Task: estimate the r²SCAN result for Li2CaHfF8 (I-4).
Answer: square root of the c-axis mean-square displacement (MSD) of F at 298 K 0.105 Å and root mean square atomic displacement (F, ⊥ c, 298 K) 0.109 Å

Q: What does r2SCAN+rVV10 give for Mo2SeS3 (P3m1)?
A: The square root of the c-axis mean-square displacement (MSD) of Mo at 298 K is 0.076 Å, the root mean square atomic displacement (Mo, ⊥ c, 298 K) is 0.058 Å, the square root of the c-axis mean-square displacement (MSD) of Se at 298 K is 0.080 Å, the root mean square atomic displacement (Se, ⊥ c, 298 K) is 0.070 Å, the square root of the c-axis mean-square displacement (MSD) of S at 298 K is 0.080 Å and the root mean square atomic displacement (S, ⊥ c, 298 K) is 0.073 Å.

Q: What does r²SCAN give for RbNa3Li12Si4O16 (I4/m)?
A: The square root of the c-axis mean-square displacement (MSD) of Si at 298 K is 0.070 Å, the root mean square atomic displacement (Si, ⊥ c, 298 K) is 0.070 Å, the square root of the c-axis mean-square displacement (MSD) of O at 298 K is 0.086 Å and the root mean square atomic displacement (O, ⊥ c, 298 K) is 0.093 Å.

Task: estimate the r²SCAN result for β-molybdenum digermanide.
Answer: square root of the c-axis mean-square displacement (MSD) of Mo at 298 K 0.053 Å, root mean square atomic displacement (Mo, ⊥ c, 298 K) 0.052 Å, square root of the c-axis mean-square displacement (MSD) of Ge at 298 K 0.059 Å and root mean square atomic displacement (Ge, ⊥ c, 298 K) 0.064 Å